Formula	Space group	Case	Theory	κ_ph [W/mK]	Isotopically pure lattice thermal conductivity [W/mK]	Polycrystalline lattice thermal conductivity (100 nm grain size) [W/mK]	Lattice contribution to the thermal diffusivity [mm²/s]	Constant-volume heat capacity [MJ/(m³ K)]	Heat-capacity-weighted mean anharmonic linewidth relative to frequency (%)
YBiO3	#15	at a temperature of 300 K	DFT (r2SCAN)	2.4	2.4	1.9	1.1	2.10	2.5